amorphous Ga17Te50S33
functional: r2SCAN with HSE06's shift
remark: a learned potential made the glass
refractive index at 1550 nm: 3.709

Te0.55Se0.37Ge0.08 glass
functional: r2SCAN with HSE06's shift
remark: a learned potential made the glass
refractive index at 1550 nm: 4.071

Te0.45Sb0.37Ge0.18 glass
functional: r2SCAN with HSE06's shift
remark: a learned potential made the glass
refractive index at 1550 nm: 5.450

Sb0.4Se0.31Te0.29 glass
functional: r2SCAN with HSE06's shift
remark: a learned potential made the glass
refractive index at 1550 nm: 4.249